First-principles data

Compound, Space group, Case, Functional, Result
Ba-Ca compound Ba3Ca, P-6m2, -, r2SCAN meta-GGA, lowest optical phonon frequency at Γ (imaginary shown as negative) 12.37 cm^-1
Cs3Bi3Te2SSe3, Cm, -, PET-OMat-S (machine-learned potential), lowest optical phonon frequency at Γ (imaginary shown as negative) 30.78 cm^-1
sodium silver gallium telluride NaAgGa2Te4, I-4, -, PET-OMat-S (machine-learned potential), lowest optical phonon frequency at Γ (imaginary shown as negative) 25.08 cm^-1
KTlTeSe4, Cm, -, DFT (PBEsol), lowest optical phonon frequency at Γ (imaginary shown as negative) 35.52 cm^-1
MgHg4SSeTe3, Cm, -, r2SCAN meta-GGA, lowest optical phonon frequency at Γ (imaginary shown as negative) 14.76 cm^-1
laitakarite (Bi4Se3), R-3m, -, vdW-DF3-opt1, lowest optical phonon frequency at Γ (imaginary shown as negative) 28.07 cm^-1
Ni2CuAl, I4/mmm, -1% biaxial strain in the (001) plane, DFT (PBEsol), lowest optical phonon frequency at Γ (imaginary shown as negative) 199.4 cm^-1
Hf2N, P-3m1, -, HSE06 hybrid DFT, lowest optical phonon frequency at Γ (imaginary shown as negative) 117.7 cm^-1
4H-elemental silver, -, -, r2SCAN meta-GGA, lowest optical phonon frequency at Γ (imaginary shown as negative) 49.53 cm^-1
lithium ruthenium fluoride LiRuF6, P312, under biaxial strain of -1.2% in the (0001) plane, DFT (PBEsol), lowest optical phonon frequency at Γ (imaginary shown as negative) 116.0 cm^-1
HgCd2SSe2, P3m1, -, MACE-MPA-0 (machine-learned potential), lowest optical phonon frequency at Γ (imaginary shown as negative) -70.47 cm^-1
silicon arsenide, I4mm, -, DFT (PBEsol), lowest optical phonon frequency at Γ (imaginary shown as negative) 234.6 cm^-1; phonon-limited in-plane resistivity ρab at 300 K 3.683 μΩ·cm; phonon contribution to the c-axis resistivity at 300 K 25.32 μΩ·cm; electron-phonon mass enhancement parameter λ 0.307; 300 K electron mean free path 22.39 nm
TaAlRu4, F-43m, -, HISS, lowest optical phonon frequency at Γ (imaginary shown as negative) -120.8 cm^-1
NiAgTe, P4/nmm, -, DFT (PBEsol), lowest optical phonon frequency at Γ (imaginary shown as negative) 62.80 cm^-1; phonon-limited in-plane resistivity ρab at 300 K 32.12 μΩ·cm; phonon contribution to the c-axis resistivity at 300 K 35.90 μΩ·cm; electron-phonon mass enhancement parameter λ 0.471; 300 K electron mean free path 4.231 nm
barium platinum gold arsenide Ba3PtAu2As3, R32, -, HSE06 hybrid DFT, lowest optical phonon frequency at Γ (imaginary shown as negative) 62.11 cm^-1
AlBN2, Pmn21, -, DFT (PBEsol), lowest optical phonon frequency at Γ (imaginary shown as negative) 280.1 cm^-1; average lattice thermal conductivity at 300 K 75.92 W/mK; orientation-averaged phonon thermal conductivity at 300 K for isotopically pure material 77.60 W/mK
Sc2SbSe, P-6m2, -, PET-MAD-S 1.6 (machine-learned potential), lowest optical phonon frequency at Γ (imaginary shown as negative) 132.4 cm^-1
AuCoTe2, P63/mmc, -, PET-MAD-S 1.6 (machine-learned potential), lowest optical phonon frequency at Γ (imaginary shown as negative) 14.72 cm^-1
sodium strontium cesium chloride NaSr2CsCl6, R3, -, DFT (PBEsol), lowest optical phonon frequency at Γ (imaginary shown as negative) 37.31 cm^-1; average electronic part of the relative permittivity 2.612; n∞ (orientational average) 1.616; Δn (ne − no) -0.007
strontium lutetium tungsten oxide Sr2LuWO6, C2/m, +2.25% shear deformation between [100] and [010], DFT (PBEsol), lowest optical phonon frequency at Γ (imaginary shown as negative) 63.98 cm^-1
Sr-Mg-Zn-Ga compound SrMgZnGa2, I-4m2, "+1.5% (110) biaxial strain, out-of-plane dimension fixed", HISS, lowest optical phonon frequency at Γ (imaginary shown as negative) 93.72 cm^-1
La2RuCuC, P4/mmm, -, HSE06 hybrid DFT, lowest optical phonon frequency at Γ (imaginary shown as negative) 26.97 cm^-1
Mg2C3, Pnnm, +2.25% shear strain between [001] and [010], DFT (PBEsol), lowest optical phonon frequency at Γ (imaginary shown as negative) 99.56 cm^-1; average electronic part of the relative permittivity 5.597; n∞ (orientational average) 2.366
W2Nb2CN3, Amm2, -, DFT (PBEsol), lowest optical phonon frequency at Γ (imaginary shown as negative) 177.4 cm^-1; electron-phonon mass enhancement parameter λ 0.291; 300 K electron mean free path 11.54 nm